First-principles data

Q: What does hybrid DFT (HSE06) give for the neutral C interstitial in La$_9$In$_3$N$_2$ (space group P$\bar{3}$m1) (vs. pure elements, 28 atoms/cell) (remark: doubtful: it includes the strain energy of another functional's geometry)?
A: The defect formation enthalpy ΔH$_f$ is -1.25 eV.

Q: What does DFT (r2SCAN) give for a neutral Cl-site vacancy in a sheet of PdCl$_2$ (palladium(II) chloride) (36-atom host supercell, Pd-rich regime)?
A: The defect formation enthalpy ΔH$_f$ is 1.42 eV.

Task: estimate the DFT (r2SCAN) result for a neutral Sn vacancy in Ba3Sn2O7 (space group I4/mmm) (Sn-rich).
Answer: defect formation enthalpy ΔH$_f$ 9.98 eV

Q: What does DFT (PBEsol) give for a neutral Ge vacancy (next to 2 S, 2 Se and 2 Te) in Ge6SSeTe4 (space group Pm) (24-atom cell, from the pure elements)?
A: The defect formation enthalpy ΔH$_f$ is 0.28 eV.